First-principles data

Task: estimate the r2SCAN meta-GGA result for PtIn3Ga3Ge2 (P-62m).
Answer: electrons per atom (filled shells, Pt 5d) 8.9, band centre from the Fermi level (filled shells, Pt 5d) -4.02 eV, electrons per atom (filled shells, In 5s) 1.2, band centre from the Fermi level (filled shells, In 5s) -4.51 eV, electrons per atom (filled shells, In 5p) 1.6 and band centre from the Fermi level (filled shells, In 5p) -4.60 eV

Task: estimate the r²SCAN+U result for Sc7V9O24 (P1).
Answer: electrons per atom (filled shells, Sc 3d) 1.2, band centre from the valence band top (filled shells, Sc 3d) -4.83 eV, electrons per atom (filled shells, V 3d) 3.1, band centre from the valence band top (filled shells, V 3d) -2.58 eV, electrons per atom (filled shells, O 2p) 5.0 and band centre from the valence band top (filled shells, O 2p) -4.46 eV

Task: estimate the r²SCAN+U result for NaNp2F8 (P-1).
Answer: electrons per atom (filled shells, Np 6d) 1.0, band centre from the Fermi level (filled shells, Np 6d) -6.30 eV, electrons per atom (filled shells, Np 5f) 3.8, band centre from the Fermi level (filled shells, Np 5f) -1.29 eV, electrons per atom (filled shells, F 2p) 5.5 and band centre from the Fermi level (filled shells, F 2p) -5.32 eV

Task: estimate the r²SCAN+rVV10 result for MgSbS2Cl (C2/m).
Answer: electrons per atom (filled shells, Sb 5s) 1.9, band centre from the valence band top (filled shells, Sb 5s) -7.81 eV, electrons per atom (filled shells, Sb 5p) 2.3, electrons per atom (filled shells, S 3p) 4.8, band centre from the valence band top (filled shells, S 3p) -2.53 eV and electrons per atom (filled shells, Cl 3p) 5.7

Task: estimate the r²SCAN+rVV10 result for KNbI6 (F-43m).
Answer: electrons per atom (filled shells, K 3p) 6.0, band centre from the valence band top (filled shells, K 3p) -13.76 eV, electrons per atom (filled shells, Nb 4d) 3.9, electrons per atom (filled shells, I 5p) 5.2 and band centre from the valence band top (filled shells, I 5p) -1.82 eV

Q: What does r²SCAN+rVV10 give for Ba2Pt4InBi3 (P-4m2)?
A: The electrons per atom (filled shells, In 5p) is 2.2, the electrons per atom (filled shells, Bi 6s) is 1.8, the band centre from the Fermi level (filled shells, Bi 6s) is -11.34 eV, the electrons per atom (filled shells, Bi 6p) is 3.5 and the band centre from the Fermi level (filled shells, Bi 6p) is -3.52 eV.

Task: estimate the r2SCAN meta-GGA result for EuCuScSeS2 (Cmcm).
Answer: electrons per atom (filled shells, Eu 5d) 1.4, electrons per atom (filled shells, Eu 4f) 6.9, band centre from the valence band top (filled shells, Eu 4f) -0.14 eV, electrons per atom (filled shells, Cu 3d) 9.7, band centre from the valence band top (filled shells, Cu 3d) -3.25 eV and electrons per atom (filled shells, Sc 3d) 1.7

Task: estimate the r2SCAN meta-GGA result for SrMgPt4 (F-43m).
Answer: electrons per atom (filled shells, Pt 5d) 9.1 and band centre from the Fermi level (filled shells, Pt 5d) -3.22 eV

Q: What does r²SCAN+rVV10 give for SrCuAgSb2 (I-4m2)?
A: The electrons per atom (filled shells, Cu 3d) is 9.8, the band centre from the Fermi level (filled shells, Cu 3d) is -3.14 eV, the electrons per atom (filled shells, Ag 4d) is 9.8, the band centre from the Fermi level (filled shells, Ag 4d) is -5.65 eV, the electrons per atom (filled shells, Sb 5s) is 1.7 and the band centre from the Fermi level (filled shells, Sb 5s) is -10.01 eV.

Task: estimate the r2SCAN meta-GGA result for KTl2MgF5 (Immm).
Answer: electrons per atom (filled shells, K 3p) 6.0, band centre from the valence band top (filled shells, K 3p) -11.00 eV, electrons per atom (filled shells, Tl 6s) 1.8, band centre from the valence band top (filled shells, Tl 6s) -2.25 eV, electrons per atom (filled shells, Tl 6p) 0.5 and band centre from the valence band top (filled shells, Tl 6p) -2.79 eV

Q: What does r2SCAN meta-GGA give for UNiB4 (I4/mmm)?
A: The electrons per atom (filled shells, U 6d) is 2.6, the band centre from the Fermi level (filled shells, U 6d) is -4.20 eV, the electrons per atom (filled shells, U 5f) is 2.8, the band centre from the Fermi level (filled shells, U 5f) is -0.88 eV, the electrons per atom (filled shells, Ni 3d) is 8.6 and the band centre from the Fermi level (filled shells, Ni 3d) is -2.65 eV.

Task: estimate the r2SCAN meta-GGA result for La6RuIr2Pd (R3).
Answer: electrons per atom (filled shells, La 5d) 2.0, band centre from the Fermi level (filled shells, La 5d) -2.09 eV, electrons per atom (filled shells, La 4f) 0.2, band centre from the Fermi level (filled shells, La 4f) -2.02 eV, electrons per atom (filled shells, Ru 4d) 7.5 and band centre from the Fermi level (filled shells, Ru 4d) -1.86 eV